* Cs2PbSe2 [#72]: r2SCAN+rVV10 cell volume V (Z = 4) 848.2 Å³
* ZrAg5O3 [#157]: vdW-DF cell volume V (9 atoms) 153.4 Å³, volume per atom 17.04 Å³
* PdF4 [#64]: r2SCAN+rVV10 unit-cell volume 232.6 Å³, number of formula units Z 4
* Cs3BiF6 [#225]: r2SCAN meta-GGA unit cell volume 1028 Å³, number of formula units Z 4